Formula & Symmetry & Functional & Remark & net moment m per formula unit [μB] \\
\hline
calcium perrhenate & P-3m1 & HSE06 hybrid DFT & - & 0.00 \\
CsTl4Br5 & C2/m & r2SCAN+rVV10 & - & 0.00 \\
Ca4Bi2Te & Cc & r2SCAN+rVV10 & - & 0.00 \\
Ba2RuTaO6 & P4/mmm & RPBE & another spin order may be lower & 1.04 \\
Li2SnTeO6 & P-31c & r2SCAN meta-GGA & - & 0.00 \\
Lu6AgC2Bi & Fm-3m & r2SCAN meta-GGA & - & 0.00 \\
Bi2InTe3 & P-3m1 & r2SCAN+rVV10 & - & 0.00 \\
NaMnSi2O6 pyroxene & - & r2SCAN meta-GGA & - & 4.0 \\
ZrOs & Pm-3m & r2SCAN meta-GGA & - & 0.00 \\
galaxite (manganese aluminate) & - & r2SCAN0 & in its own antiferromagnetic order & 0.00 \\
IrPt3Si2 & Pmn21 & r2SCAN meta-GGA & - & 0.00 \\
CrF2 & P42/mnm & r2SCAN+rVV10 & not the ground state & 0.00 \\
Mn2SnSe4 & C2/m & r2SCAN meta-GGA & - & 0.00 \\
CuMn2WO6 & P1 & r2SCAN+U & the magnetic order is undecided & 0.00 \\
NiBr2 & R-3m & r2SCAN0 & other calculations of this phase find no net moment & 2.00 \\
Fe3RhPd4 & Pmma & r2SCAN meta-GGA & - & 11.77 \\
Sr2TiRuO6 & P4/mmm & r2SCAN meta-GGA & the magnetic order is undecided & 0.00 \\
Co2Ni4In2BC & I4/mmm & r2SCAN meta-GGA & another spin order may be lower & 2.44 \\
MnRu4Ga3 & R-3m & r2SCAN meta-GGA & not the ground state & 2.22 \\
Mo2IrB2 & Pnnm & DFT (PBE) & - & 0.00 \\
CaCoRuO5 & P-1 & r2SCAN meta-GGA & - & 1.00 \\
Ca2NiRhH5 & P4/mmm & DFT (PBEsol) & - & 0.00 \\
Co3Pd2Ni & Imma & DFT (PBEsol) & doubtful: it relaxed to a cell whose proportions differ from the given one's by over 8%; another spin order may be lower & 6.83 \\
SrOsF6 & R-3 & HSE06 hybrid DFT & another spin order may be lower & 2.0 \\
Fe2Co3Ge & P-3m1 & r2SCAN meta-GGA & - & 10.99 \\
Cu3V2O8 & P-1 & PBE0 & the magnetic order is undecided & 0.00 \\
Fe6GaGe & P4/mmm & AM05 & - & 13.52 \\
bismuth selenide & C2/m & HSE06+D3 & - & 0.00 \\
Bi2Ge2Sb2Te5 & R-3m & DFT (PBE) & - & 0.00 \\
thallium fluoride & Pmmn & r2SCAN+rVV10 & - & 0.00 \\
CaCrF5 & C2/c & r2SCAN meta-GGA & - & 0.00 \\
VReS4 & Pmma & r2SCAN+rVV10 & - & 0.00 \\